Calculated properties

Formula; Symmetry; System; Theory; Remark; Result
Nd3Tl5; No. 63; -; r2SCAN meta-GGA; -; K0 58 GPa
CaCu2O3; No. 65; -; HSE06 hybrid DFT; -; "electronic part of the relative permittivity (εel) 4.76; index of refraction 2.18; Δn 0.581; electronic zero-frequency reflectivity R(0) 0.138; electronic part of the polarisability (αel) 9.44 Å³ per formula unit"
Pt(111)/SrHfO3(001); -; -; r2SCAN+rVV10; -; equilibrium interface separation deq 1.99 Å
AuBO3; No. 14; -; r2SCAN+rVV10 shifted to the HSE06 gap; -; "threshold energy for direct absorption of 1 per micrometer 2.87 eV; calculated absorption onset energy minus bandgap 0.18 eV; threshold energy for direct absorption of 10 per micrometer 3.00 eV; direct optical absorption coefficient α at λ = 589 nm 0.00 per μm; theoretical maximum power conversion efficiency of a 0.5 μm thick solar cell from direct absorption 5.6 %"
cubic perovskite CsPbF3; -; hole carriers; r2SCAN+SOC; -; "Seebeck coefficient (1e+18 cm⁻³ doping, 600 K) 449 μV K⁻¹; Seebeck coefficient (1e+19 cm⁻³ doping, 600 K) 256 μV K⁻¹; Seebeck coefficient (1e+20 cm⁻³ doping, 600 K) 97 μV K⁻¹"
NaICl2; No. 166; -; DFT (PBEsol); -; effective mass of electrons 0.85 m_0
FeNbO4; No. 12; -; r2SCAN+U; -; K0 177 GPa
Bi4CdO9; P2/c; temperature: 300; Boltzmann equation in PET-MAD, on a structure that the potential relaxed and DFT didn't; -; "fractional contribution of the wave-like channel to κph at T = 300 K from the BTE using a machine-learning potential (MLP) 43.40 %; MLIP-BTE ratio of four-phonon to total scattering for heat-conducting modes at T = 300 K 16.3 %; phonon mean free path at 50% cumulative lattice thermal conductivity at 300 K (BTE, machine-learning potential) 4.5 nm; aa component of the lattice thermal conductivity tensor at 300 K (phonon Boltzmann equation, ML interatomic potential) 0.95 W m-1 K-1; MLIP-BTE κl ∥ b at 300 K 1.03 W m-1 K-1; lattice thermal conductivity along [001] at 300 K obtained by solving the BTE with MLIP force constants 1.07 W m-1 K-1"
CdUTiO6; No. 163; -; r2SCAN meta-GGA; -; electron effective mass in the ab plane 24 m_0
Na2AuSb; No. 63; Ca at the Na position, at the defect's most favorable μ limit; r2SCAN+rVV10 with HSE06 band edges; further charges may be stable; "defect formation energy at the valence band maximum (q = +1) -0.25 eV; defect formation energy at the valence band maximum (q = 0) 0.40 eV"
InAl2AsSb2; No. 156; -; HSE06 hybrid DFT; -; "calculated lowest direct bandgap 0.418 eV; direction-averaged hole mass mh (harmonic mean) 0.158 m_0; G_VRH 31.12 GPa; Young's modulus (Voigt–Reuss–Hill average) 78.65 GPa; stiffness matrix element C11 100.1 GPa; stiffness matrix element C12 33.38 GPa"
Cs3Na3PbBr8; R-3m; -; r2SCAN+rVV10; -; "E_hull 54 meV per atom; E_coh 3.09 eV/atom; mass per unit volume 3.98 g cm⁻³; DFT+SOC formation energy -1.692 eV/atom"
InAl2Ga2N3As2; Cm; -; r2SCAN meta-GGA; -; average DOS within approximately ±0.2 eV of the Fermi level 0.036 states/eV per atom
SnVS3Se; No. 156; using the SnTaS3Se cell parameters; LAK; -; magnetic moment 0.17 μB/atom
Sc2ZrTiAu8; No. 139; -; r2SCAN meta-GGA; -; lowest ω_opt(Γ) (< 0 if imaginary) 40.17 cm-1
RbScCl4; No. 60; -; r2SCAN+SOC; -; "valence-band spin splitting 0.00 meV; valence-band spin-splitting constant 0.00 eV Å; CB spin splitting 0.00 meV; SOC-induced spin-splitting parameter α (conduction band) 0.00 eV Å"